Computed values

| formula | space group | method | result |
|---|---|---|---|
| hcp Co | - | rMS-RPBEl | unit-cell volume (2 atoms) 21.11 Å³ |
| ordered Ta₁.₅Nb₀.₅Mn | Fmm2 | MACE-MPA-0 (machine-learned potential) | unit-cell volume 386.2 Å³; number of atoms in the cell 24 |
| marcasite-type RuP₂ | Pnnm | r2SCAN+rVV10 | volume of the unit cell 86.94 Å³; number of atoms in the cell 6 |
| Co₃RuBe₄ | Fmm2 | r2SCAN | volume of the unit cell (32 atoms) 300.8 Å³; volume per atom 9.400 Å³ |
| Fe₇Si₂O₁₂ | C2/c | r2SCAN | unit cell volume 849.3 Å³; number of formula units Z 4 |
| PbPaUS₆ | P-31c | r2SCAN+rVV10 | unit cell volume 493.2 Å³; number of formula units Z 2; volume per atom 27.40 Å³ |
| Li2NaZnF6 | I4/m | r2SCAN | unit cell volume 239.2 Å³; number of atoms in the cell 20 |
| WTaSe₂Te₂ | P-6m2 | rev-vdW-DF2 | unit cell volume (6 atoms) 142.6 Å³ |
| LaAuInGa2 | Imm2 | BEEF-vdW | conventional cell volume 231.6 Å³; number of atoms in the cell 10 |
| Sc₃TlIn₂Te₆ | C2/m | LDA | unit cell volume (Z = 2) 688.3 Å³ |
| Sn₂SbO₆ | C2/c | r2SCAN+rVV10 | cell volume V 889.9 Å³; number of atoms in the cell 72 |
| Ta2W3 | Fmmm | HSE06 | volume of the unit cell (Z = 4) 331.0 Å³ |
| NiCo3Si8 | Cmmm | PBEsol | unit cell volume (24 atoms) 301.5 Å³ |
| PtPd₂NiSiGe₃ | Pm | PBE | volume of the conventional unit cell 126.5 Å³; number of formula units Z 1 |
| KNa₂YCl₆ | R3 | PBEsol | cell volume (hexagonal axes, Z = 3) 835.5 Å³ |
| Ru₂Cu₃PtAl₆ | P4/mmm | PBEsol | cell volume V 159.1 Å³; number of formula units Z 1 |